Cr2Sc4O9 (#165); DFT-r2SCAN; bulk modulus B_0 199 GPa
Li2BaBe4O6 (P4/ncc); DFT-r2SCAN; mass-specific isochoric heat capacity at 298 K 0.727 J g⁻¹ K⁻¹
AgAu3Sr2 (010) surface (#8), thickness t = 9.4 Å; DFT-PBEsol; specific surface energy 0.9 J/m2
Zr3ScP4 (#13); DFT-r2SCAN; plasma energy 4.47 eV; root mean square (RMS) electron velocity on the Fermi surface 6.00 ×10⁵ m/s; product of electrical resistivity ρ and carrier mean free path λ 16.1 ×10⁻¹⁶ Ω m²; min. plasma freq. 3.88 eV; maximum plasma frequency 4.87 eV; ρλ along the most favorable axis 14.0 ×10⁻¹⁶ Ω m²
6H-AlN (21-30) surface; DFT-r2SCAN; specific surface energy 2.7 J/m2
Hg2CuCaF8 (#2); DFT-r2SCAN; total magnetic moment per atom 0.1 Bohr magnetons per atom
CaInAl (Pnma); DFT-r2SCAN; imaginary part of the interband dielectric function at 3 eV 16; imaginary part of the interband dielectric function at 5 eV 4.3
WN(10-10)/Nb2Se3(10-1) interface; r²SCAN+rVV10; ideal work of separation (W_sep) 0.46 J/m2; shortest nearest-neighbor distance across the interface 3.11 angstrom; contact potential difference 0.18 eV
interface of Ge with In0.4375Ga0.5625P, pseudomorphic on Ge(110); HSE06+SOC; band offset VBM(Ge) − VBM(In0.4375Ga0.5625P) 1.002 eV; calculated band gap of Ge 0.716 eV; calculated band gap of In0.4375Ga0.5625P 1.942 eV
RbGeSbBr6 (P312); r²SCAN+rVV10 shifted to the HSE06 gap; ordinary-ray index of refraction at a wavelength of 589 nm 2.26; refractive index n_c at 589 nm 2.22
A-La2O3, complex of La-site Zr and La-site Ge; DFT-r2SCAN (remark: Ge_La–Zr_La(0) has rearranged away from the named sites; the host may rearrange around Ge_La–Zr_La(0)); pairing energy for Ge_{La}⁻ + Zr_{La}⁺ -> (Ge_{La}–Zr_{La})⁰ (positive if bound) 0.50 eV
Ga2Ni9Co (#123); DFT-r2SCAN; volume magnetization μ_0M 0.57 T; Fermi-level spin polarization -61 %